Computed values

When Ge, doped with 10^20.3 cm⁻³ Ga, grown at 700 °C is calculated with r²SCAN, the log10 of the holes per cm³ is 20.30.
When P4S5 (P21/m) (gap: HSE06, wavelength: 589, thickness: 500) is calculated with an independent-particle absorption spectrum (r²SCAN+D4, shifted to HSE06's gap), the calculated height of the onset of absorption above the band gap is 0.02 eV, the spread of the onset of absorption between polarisations is 0.04 eV, the absorption coefficient at 589 nm is 0.00 per μm, the limiting solar efficiency of a film 500 nm thick is 2.7 %, the refractive index at 589 nm is 2.60 and the birefringence at 589 nm is 0.264.
When TlAlS2 (Pnma, #62) is calculated with r²SCAN+rVV10, the net moment is 0.0 μB/atom.
When antifluorite Rb2S is calculated with PBEsol, the lowest optical phonon at the zone centre (negative if imaginary) is 82.34 cm⁻¹, the mean lattice thermal conductivity at 300 K is 2.499 W/(m K) and the mean lattice thermal conductivity at 300 K with a single isotope of each element is 2.513 W/(m K).
When HfZrSi2Se8 (I-4m2, #119) is calculated with PBEsol, the hole mass (harmonic mean over directions) is 0.841 m_e.
When ZnInPS (Pca21, #29) is calculated with HSE06, the calculated least direct gap is 2.23 eV, the density is 4.42 g/cm³ and the energy above competing phases is 43 meV/atom.
We ran PBE on Ta5B3 (I4/mcm, #140) and found that its density is 14.65 g/cm³, its energy above competing phases is 113 meV/atom, its cohesive energy is 7.95 eV/atom and its states at Fermi level is 0.59 per eV per atom.
We ran Boltzmann equation in PET-MAD (on a structure that the potential relaxed and DFT didn't) on SrNb2S4 (Imm2, #44) (temperature: 300) and found that its mean lattice thermal conductivity at 300 K by the Boltzmann equation in a learned potential is 9.10 W/(m K), its lattice thermal conductivity in its best direction at 300 K by the Boltzmann equation in a learned potential is 14.00 W/(m K), its lattice thermal conductivity in its worst direction at 300 K by the Boltzmann equation in a learned potential is 4.20 W/(m K), its ratio of the best direction's lattice thermal conductivity to the worst's at 300 K by the Boltzmann equation in a learned potential is 3.31, its mean lattice thermal conductivity with one isotope of each element at 300 K by the Boltzmann equation in a learned potential is 9.20 W/(m K) and its mean width of the phonons, as a share of their frequency, at 300 K by the Boltzmann equation in a learned potential is 0.7 %.
We ran r²SCAN+rVV10, from the Fermi surface on La3Sn2Ge3 (Cmcm, #63) and found that its mean plasma frequency is 3.30 eV.
When AuThNTe (P4/nmm, #129) is calculated with r2SCAN, the density is 10.78 g/cm³, the energy above competing phases is 101 meV/atom and the cohesive energy is 5.31 eV/atom.
We ran PBE0@PBE on ZrGeSi2O8 (P2/m, #10) ((100) plane strained biaxially by +2%, remaining dimensions unchanged) and found that its calculated smallest direct gap is 4.142 eV.
We ran HSE06 on CaGeSiO5 (C2/c, #15) and found that its calculated least direct gap is 5.86 eV.
When RuIn3 (P42/mnm, #136) (+2.4% (001) biaxial strain) is calculated with r2SCAN, the volume is 23 Å³/atom.
We ran r²SCAN+rVV10 on LiBa2CuAs2 (P-6m2) and found that its hole mass in the heaviest direction is 13.86 mₑ, its density-of-states mass of the holes is 0.85 mₑ, its holes' distance to the next band at their edge is 0.00 eV, its holes' least distance to the next band, among the states near their edge is 0.00 eV, its contrast between the electrons' and the holes' directions is 1.6 and its mean mass of the heavier carrier is 1.51 mₑ.
We ran PET-MAD-S 1.6 (machine-learned potential) on GaBP2 (P3m1, #156) and found that its bulk modulus is 112 GPa.
We ran PBE0@PBE on Sn2SSe3 (P-3m1, #164) (-1.5% (0001) biaxial strain) and found that its calculated smallest direct gap is 2.066 eV.